First-principles data

- Ag2BeSnSe4 (silver beryllium tin selenide) (#121), F incorporated on the Se sublattice, at the defect's most favorable μ limit: r2SCAN+rVV10 with HSE06 band edges formation energy at the VBM for charge state -1 1.68 eV